| crystal | symmetry | theory | unit cell volume (Z = 2) [Å³] | volume per atom [Å³] |
|---|---|---|---|---|
| Ni₃Ru₅ | Cmmm | GGA-PBEsol | 197.2 | 12.32 |